compound; symmetry; functional; remark; result
In2 Sn1 Te3; I4/mmm, #139; r²SCAN+rVV10; -; "conventional cell volume 366.7 Å³; number of atoms in the cell 12; volume per atom 30.56 Å³"
3R-NbSe2; -; HSE06+D3(BJ); -; "conventional cell volume (hexagonal axes) 182.2 Å³; number of formula units Z 3; volume per atom 20.24 Å³"
HfCrAl6; P4/mmm; PBEsol; -; conventional cell volume (8 atoms) 124.4 Å³
Li2ScNbS4; P2/m; PBE; -; "conventional cell volume (8 atoms) 135.8 Å³; volume per atom 16.98 Å³"
As1 S12 Sb7; Pm, #6; PET-MAD-S 1.6+D3(BJ) (machine-learned potential); -; "conventional cell volume (Z = 1) 484.9 Å³; volume per atom 24.25 Å³"
B1 C1 Cr3; Cmcm, #63; r²SCAN; -; "conventional cell volume 184.8 Å³; number of atoms in the cell 20"
Bi1 F1 Fr2 H5 Rb1; I4mm, #107; PBEsol; -; "conventional cell volume 465.5 Å³; number of atoms in the cell 20; volume per atom 23.28 Å³"
Fr2 Se3; Cmc21, #36; rMS-RPBEl; -; "conventional cell volume 955.7 Å³; number of atoms in the cell 20"
Al1 N3 P1 Sb3; P3m1, #156; PBEsol; -; "conventional cell volume (Z = 1) 149.2 Å³; volume per atom 18.65 Å³"
BaInP; P3m1; PBEsol; -; "conventional cell volume 90.60 Å³; number of formula units Z 1"
As1 Sc2 Se1; P63/mmc, #194; r²SCAN; -; "conventional cell volume 164.9 Å³; number of atoms in the cell 8; volume per atom 20.61 Å³"
Cu4 Lu1 O8 Sc1; I-4, #82; HISS; -; "conventional cell volume 283.4 Å³; number of formula units Z 2"
La1 O4 Ta1; P-4m2, #115; PBEsol; -; conventional cell volume (6 atoms) 73.79 Å³
BeZn3S4; P-43m; PBEsol; -; "conventional cell volume 142.8 Å³; number of atoms in the cell 8; volume per atom 17.85 Å³"
Al3 In1 P3 Sb1; R3m, #160; PET-OMAD-S (machine-learned potential); -; "conventional cell volume (hexagonal axes) 566.7 Å³; number of atoms in the cell 24"
Ba1 Ge2 Li3; C2/m, #12; r²SCAN; -; conventional cell volume (24 atoms) 507.8 Å³
Au1 La3 Zn2; P4/mmm, #123; HSE06; -; conventional cell volume (Z = 1) 162.7 Å³
As1 Y1 Zn1; P-6m2, #187; r²SCAN; -; "conventional cell volume 59.81 Å³; number of formula units Z 1; volume per atom 19.94 Å³"
Ca1 Ru1 Se6 Sr2; I4/m, #87; r²SCAN; -; "conventional cell volume 520.1 Å³; number of formula units Z 2"
Cl1 V1; Fm-3m, #225; PET-OMat-S (machine-learned potential); not the ground state; "conventional cell volume 146.9 Å³; number of atoms in the cell 8"
Co1 Mn2 Ni1; P4/mmm, #123; PBEsol; -; conventional cell volume (Z = 1) 46.04 Å³
HoNiSb; F-43m; r²SCAN; -; conventional cell volume (12 atoms) 248.5 Å³
α-Al2O3; R-3c; PBE; -; "conventional cell volume (hexagonal axes) 262.6 Å³; number of atoms in the cell 30; volume per atom 8.755 Å³"
Cl8 Li2 Pb1 Pd1; P-1, #2; r²SCAN+rVV10; -; "conventional cell volume 279.2 Å³; number of formula units Z 1"